Simulation summary

Pd₂VTe₄ (space group C2/m) was studied in r²SCAN, where its energy above hull equals 54 meV/atom, its cohesive energy equals 3.53 eV/atom, its states at Fermi level equals 0.55 per eV per atom, its unenhanced Sommerfeld coefficient equals 9.10 mJ/(mol K²), its density equals 7.75 g/cm³ and its formation energy with spin-orbit coupling equals -0.385 eV/atom.
Within r²SCAN, AgZnAl₂ (space group P4mm) is found to have an energy above hull of 45 meV/atom, a cohesive energy of 2.87 eV/atom, a states at Fermi level of 0.35 per eV per atom, an unenhanced Sommerfeld coefficient of 3.28 mJ/(mol K²) and a density of 5.94 g/cm³.
Sc₄NiAu₃ (space group P4/mmm) was studied in r²SCAN, where its energy above hull equals 17 meV/atom, its cohesive energy equals 4.63 eV/atom, its states at Fermi level equals 0.63 per eV per atom, its unenhanced Sommerfeld coefficient equals 12.00 mJ/(mol K²), its density equals 9.34 g/cm³ and its formation energy with spin-orbit coupling equals -0.772 eV/atom.
Within r²SCAN, Mg4Au5Sb (space group P4/mmm) is found to have an energy above hull of 88 meV/atom, a cohesive energy of 3.09 eV/atom, a states at Fermi level of 0.27 per eV per atom, an unenhanced Sommerfeld coefficient of 6.3 mJ/(mol K²), a density of 10.81 g/cm³ and a formation energy with spin-orbit coupling of -0.445 eV/atom.
YNi₄In₆ (space group I4̄2m) was studied in r²SCAN, where its energy above hull equals 0.0 meV/atom, its cohesive energy equals 3.72 eV/atom, its states at Fermi level equals 0.28 per eV per atom, its unenhanced Sommerfeld coefficient equals 7.3 mJ/(mol K²) and its density equals 8.04 g/cm³.
Within r²SCAN, GdPd₂Ge₂ (space group I4/mmm) is found to have an energy above hull of 0.0 meV/atom, a cohesive energy of 4.82 eV/atom, a states at Fermi level of 0.47 per eV per atom, an unenhanced Sommerfeld coefficient of 5.60 mJ/(mol K²) and a density of 9.31 g/cm³.
Within r²SCAN, Hf₃Tc₂In (space group P4/mmm) is found to have an energy above hull of 0.0 meV/atom, a cohesive energy of 6.17 eV/atom, a states at Fermi level of 0.45 per eV per atom, an unenhanced Sommerfeld coefficient of 6.42 mJ/(mol K²), a density of 12.49 g/cm³ and a formation energy with spin-orbit coupling of -0.512 eV/atom.
Within r²SCAN, Mg₂Pt₂ZnSi (space group Ibam) is found to have an energy above hull of 94 meV/atom, a cohesive energy of 4.14 eV/atom, a states at Fermi level of 0.34 per eV per atom, an unenhanced Sommerfeld coefficient of 4.86 mJ/(mol K²), a density of 8.84 g/cm³ and a formation energy with spin-orbit coupling of -0.640 eV/atom.
Within r²SCAN, YSc₃Cu₄ (space group P4/mmm) is found to have an energy above hull of 20 meV/atom, a cohesive energy of 4.22 eV/atom, a states at Fermi level of 0.60 per eV per atom, an unenhanced Sommerfeld coefficient of 11.28 mJ/(mol K²) and a density of 5.54 g/cm³.
Within r²SCAN, Ca₂Au₄Zn₃Al (space group P4̄m2) is found to have an energy above hull of 31 meV/atom, a cohesive energy of 3.14 eV/atom, a states at Fermi level of 0.43 per eV per atom, an unenhanced Sommerfeld coefficient of 10.1 mJ/(mol K²), a density of 9.01 g/cm³ and a formation energy with spin-orbit coupling of -0.575 eV/atom.
Within r²SCAN, Ru4AuAl5 (space group P4/mmm) is found to have an energy above hull of 39 meV/atom, a cohesive energy of 5.35 eV/atom, a states at Fermi level of 0.54 per eV per atom, an unenhanced Sommerfeld coefficient of 12.7 mJ/(mol K²), a density of 8.90 g/cm³ and a formation energy with spin-orbit coupling of -0.695 eV/atom.
Within r2SCAN+U, Ca₆La₂Mn₇CrO₂₄ (space group P1̄) is found to have an energy above hull of 10 meV/atom, a states at Fermi level of 0.07 per eV per atom, an unenhanced Sommerfeld coefficient of 6.8 mJ/(mol K²) and a density of 5.16 g/cm³.
Within r²SCAN, VRuP (space group P6̄2m) is found to have an energy above hull of 27 meV/atom, a cohesive energy of 5.56 eV/atom, a states at Fermi level of 0.58 per eV per atom, an unenhanced Sommerfeld coefficient of 4.08 mJ/(mol K²) and a density of 7.66 g/cm³.
Within r²SCAN, ZnAl5 (space group Amm2) is found to have an energy above hull of 60 meV/atom, a cohesive energy of 3.18 eV/atom, a states at Fermi level of 0.37 per eV per atom, an unenhanced Sommerfeld coefficient of 5.28 mJ/(mol K²) and a density of 3.50 g/cm³.
Within r²SCAN, LaNiRh₄Sn₂ (space group R3̄m) is found to have an energy above hull of 64 meV/atom, a cohesive energy of 5.12 eV/atom, a states at Fermi level of 0.65 per eV per atom, an unenhanced Sommerfeld coefficient of 12.16 mJ/(mol K²), a density of 9.86 g/cm³ and a formation energy with spin-orbit coupling of -0.506 eV/atom.
Within r²SCAN, Zr₃MnGa₃ (space group C2/m) is found to have an energy above hull of 25 meV/atom, a cohesive energy of 4.71 eV/atom, a states at Fermi level of 0.47 per eV per atom, an unenhanced Sommerfeld coefficient of 7.70 mJ/(mol K²) and a density of 6.88 g/cm³.
Within r²SCAN, full-Heusler Mn₂VSi is found to have an energy above hull of 0.0 meV/atom, a cohesive energy of 4.35 eV/atom, a states at Fermi level of 0.44 per eV per atom, an unenhanced Sommerfeld coefficient of 4.16 mJ/(mol K²) and a density of 7.03 g/cm³.
Ca3AgGa3Ge2 (space group P-62m) was studied in r²SCAN, where its energy above hull equals 29 meV/atom, its cohesive energy equals 3.38 eV/atom, its states at Fermi level equals 0.19 per eV per atom, its unenhanced Sommerfeld coefficient equals 3.96 mJ/(mol K²) and its density equals 5.12 g/cm³.
MgRh2Si2 (space group I4/mmm) was studied in r²SCAN, where its energy above hull equals 33 meV/atom, its cohesive energy equals 5.14 eV/atom, its states at Fermi level equals 0.35 per eV per atom, its unenhanced Sommerfeld coefficient equals 4.10 mJ/(mol K²) and its density equals 6.12 g/cm³.
Sr₂Mg₆Au₃ (space group P6̄2m) was studied in r²SCAN, where its energy above hull equals 100 meV/atom, its cohesive energy equals 2.62 eV/atom, its states at Fermi level equals 0.49 per eV per atom, its unenhanced Sommerfeld coefficient equals 12.6 mJ/(mol K²), its density equals 5.48 g/cm³ and its formation energy with spin-orbit coupling equals -0.437 eV/atom.
RhPdGe (space group F4̄3m) was studied in r²SCAN, where its energy above hull equals 23 meV/atom, its cohesive energy equals 4.96 eV/atom, its states at Fermi level equals 0.42 per eV per atom, its unenhanced Sommerfeld coefficient equals 2.94 mJ/(mol K²) and its density equals 9.88 g/cm³.
Within r²SCAN, TaCr₃Pt₁₂ (space group P4/mmm) is found to have an energy above hull of 10 meV/atom, a cohesive energy of 5.86 eV/atom, a states at Fermi level of 1.05 per eV per atom, an unenhanced Sommerfeld coefficient of 39.4 mJ/(mol K²), a density of 18.47 g/cm³ and a formation energy with spin-orbit coupling of -0.436 eV/atom.
MgPtAu (space group Cm) was studied in r²SCAN, where its energy above hull equals 35 meV/atom, its cohesive energy equals 4.22 eV/atom, its states at Fermi level equals 0.23 per eV per atom, its unenhanced Sommerfeld coefficient equals 1.62 mJ/(mol K²), its density equals 14.22 g/cm³ and its formation energy with spin-orbit coupling equals -0.602 eV/atom.
Cu₂PdAl (space group F4̄3m) was studied in r²SCAN, where its energy above hull equals 74 meV/atom, its cohesive energy equals 4.26 eV/atom, its states at Fermi level equals 0.31 per eV per atom, its unenhanced Sommerfeld coefficient equals 2.92 mJ/(mol K²) and its density equals 8.36 g/cm³.
Within r²SCAN, ZrAuZn₃ (space group P2₁/m) is found to have an energy above hull of 36 meV/atom, a cohesive energy of 3.03 eV/atom, a states at Fermi level of 0.32 per eV per atom, an unenhanced Sommerfeld coefficient of 3.80 mJ/(mol K²), a density of 9.93 g/cm³ and a formation energy with spin-orbit coupling of -0.335 eV/atom.
HfNiCuAl (space group P-3m1) was studied in r²SCAN, where its energy above hull equals 7 meV/atom, its cohesive energy equals 5.14 eV/atom, its states at Fermi level equals 0.44 per eV per atom, its unenhanced Sommerfeld coefficient equals 4.16 mJ/(mol K²), its density equals 9.32 g/cm³ and its formation energy with spin-orbit coupling equals -0.518 eV/atom.
Within r²SCAN, Ni8SiP2 (space group Immm) is found to have an energy above hull of 57 meV/atom, a cohesive energy of 4.84 eV/atom, a states at Fermi level of 0.55 per eV per atom, an unenhanced Sommerfeld coefficient of 14.2 mJ/(mol K²) and a density of 7.90 g/cm³.
Within r²SCAN, Cr3FeRh12 (space group P4/mmm) is found to have an energy above hull of 7 meV/atom, a cohesive energy of 5.16 eV/atom, a states at Fermi level of 0.91 per eV per atom, an unenhanced Sommerfeld coefficient of 34.2 mJ/(mol K²) and a density of 11.09 g/cm³.
Within r²SCAN, Ir2ZnAl8 (space group C2/m) is found to have an energy above hull of 41 meV/atom, a cohesive energy of 4.55 eV/atom, a states at Fermi level of 0.22 per eV per atom, an unenhanced Sommerfeld coefficient of 5.7 mJ/(mol K²), a density of 6.55 g/cm³ and a formation energy with spin-orbit coupling of -0.499 eV/atom.
Within r2SCAN+rVV10, AgTe₂Se (space group I4/mmm) is found to have an energy above hull of 19 meV/atom, a cohesive energy of 2.75 eV/atom, a states at Fermi level of 0.49 per eV per atom, an unenhanced Sommerfeld coefficient of 4.56 mJ/(mol K²), a density of 7.20 g/cm³ and a formation energy with spin-orbit coupling of -0.032 eV/atom.
Within r²SCAN, MnPd7Sb2 (space group I4/mmm) is found to have an energy above hull of 52 meV/atom, a cohesive energy of 4.11 eV/atom, a states at Fermi level of 0.32 per eV per atom, an unenhanced Sommerfeld coefficient of 7.4 mJ/(mol K²), a density of 9.92 g/cm³ and a formation energy with spin-orbit coupling of -0.400 eV/atom.
Nb₆VCu (space group I4/mmm) was studied in r²SCAN, where its energy above hull equals 99 meV/atom, its cohesive energy equals 5.81 eV/atom, its states at Fermi level equals 0.87 per eV per atom, its unenhanced Sommerfeld coefficient equals 16.32 mJ/(mol K²) and its density equals 8.28 g/cm³.